DFT results

RbTcF4 (C2/c, no. 15) / r²SCAN+rVV10 / calculated density: 4.70 g/cm3 / formation energy with respect to competing phases: 157 meV/atom / energy of cohesion: 4.37 eV atom⁻¹
Li3Mn4O8 (R-3m, no. 166) / r²SCAN+U / calculated density: 4.28 g/cm3 / formation energy with respect to competing phases: 92 meV/atom